- SrLaMnTaO6 (space group Pc), at 600 K: r²SCAN+U cubic-to-harmonic force ratio in percent at classical thermal displacements 21, 4ph percentage of the scattering rate of heat-carrying modes 13, off-diagonal contribution to lattice thermal conductivity in percent 36
- ilmenite NiTiO3 (space group R-3), T = 300 K: r²SCAN+U cubic-to-harmonic force ratio in percent at classical thermal displacements 14, 4ph percentage of the scattering rate of heat-carrying modes 4, off-diagonal contribution to lattice thermal conductivity in percent 4
- cubic TiFeCoAl (space group F-43m), T = 300 K: DFT-r2SCAN cubic-to-harmonic force ratio in percent at classical thermal displacements 9, 4ph percentage of the scattering rate of heat-carrying modes 6, off-diagonal contribution to lattice thermal conductivity in percent 0.00
- Cu2MnGeS4 (space group Pmn21), at 300 K: DFT-r2SCAN cubic-to-harmonic force ratio in percent at classical thermal displacements 22, 4ph percentage of the scattering rate of heat-carrying modes 15, off-diagonal contribution to lattice thermal conductivity in percent 3
- Mn3PSe8 (space group R-3m), at 300 K: r²SCAN+rVV10 cubic-to-harmonic force ratio in percent at classical thermal displacements 18, 4ph percentage of the scattering rate of heat-carrying modes 4, off-diagonal contribution to lattice thermal conductivity in percent 1
- orthorhombic SrB4S7 (space group Pmn2_1), T = 300 K: DFT-r2SCAN cubic-to-harmonic force ratio in percent at classical thermal displacements 13, 4ph percentage of the scattering rate of heat-carrying modes 7, off-diagonal contribution to lattice thermal conductivity in percent 6
- tetragonal ErZnAsO (space group P4/nmm), T = 600 K: DFT-r2SCAN cubic-to-harmonic force ratio in percent at classical thermal displacements 25, 4ph percentage of the scattering rate of heat-carrying modes 15, off-diagonal contribution to lattice thermal conductivity in percent 7
- GaAlP2 (space group R3m), at 600 K: DFT-r2SCAN cubic-to-harmonic force ratio in percent at classical thermal displacements 22, 4ph percentage of the scattering rate of heat-carrying modes 12, off-diagonal contribution to lattice thermal conductivity in percent 1